When Ag2 Cd1 Ge1 Se3 Te1 in Cm, #8 is calculated with r2SCAN+rVV10, the shear modulus is 13 GPa and the Young's modulus is 36 GPa.
When the (111) face of Ba2 La1 O6 Ta1 in P21/c, #14 (top layer 2 O, then 2 O and O) is calculated with r²SCAN, the outer atoms move out from slab middle (O) is -0.45 Å.
When Eu1 F1 K1 O4 S1 in P-1, #2 is calculated with r²SCAN, the energy above hull is 68 meV/atom, the cohesive energy is 4.78 eV/atom and the density is 4.18 g/cm³.
When Br2 Ca1 Cl4 Gd2 Na1 O5 Y3 in Cm, #8 is calculated with r²SCAN, the density is 4.30 g/cm³, the energy above competing phases is 45 meV/atom and the cohesive energy is 5.54 eV/atom.
We ran HSE06+D3 on As4 In2 Sn1 Zn1 in I-42m, #121 and found that its formation energy is -0.25 eV per atom.
We ran r²SCAN on Al2 Be1 O4 in Pnma, #62 (at T = 600 K) and found that its lattice thermal conductivity is 12 W/(m K), its isotopically pure lattice thermal conductivity is 13 W/(m K), its lattice thermal conductivity in 100 nm grains is 10 W/(m K), its lattice thermal diffusivity is 2.8 mm²/s, its isochoric heat capacity is 4.39 MJ/(m³ K) and its heat capacity weighted anharmonic linewidth percent of frequency is 1.6.
When Ca3 Ni2 Sb4 Zn2 in P-3m1, #164 is calculated with HSE, the density of states within about 0.4 eV of the Fermi level is 0.432 states/eV per atom.
We ran r2SCAN+rVV10 on a bilayer of ZrTe5 and found that its normal stiffness is 42.1 GPa/nm, its shear stiffness is 5.2 GPa/nm and its gap between the layers' outermost nuclei is 2.050 Å.
When La2 Mg1 O4 in I4/mmm, #139 is calculated with r²SCAN, the hole mass (in the ab plane) is 7.0 m_e and the hole mass (along c) is 0.81 m_e.
We ran r²SCAN on tetragonal LaFeAsO (at T = 600 K) and found that its lattice thermal conductivity is 5.2 W/(m K), its isotopically pure lattice thermal conductivity is 5.2 W/(m K), its lattice thermal conductivity in 100 nm grains is 3.8 W/(m K), its lattice thermal diffusivity is 2.4 mm²/s, its isochoric heat capacity is 2.20 MJ/(m³ K) and its heat capacity weighted anharmonic linewidth percent of frequency is 2.8.
When Ce1 Cl8 Cu2 Tl1 in Cmmm, #65 is calculated with r2SCAN+U, the sizes of spin moments (with spin-orbit coupling, Cu) is 0.35 μB.
When the point defect H_i in Bi1 Sb3 Te6 in Cm, #8 (under the most favorable growth conditions for the defect) is calculated with r2SCAN+rVV10 with HSE06 band edges, the formation energy with Fermi level at valence band top (charge +1) is 1.47 eV and the formation energy with Fermi level at valence band top (charge -1) is 2.15 eV.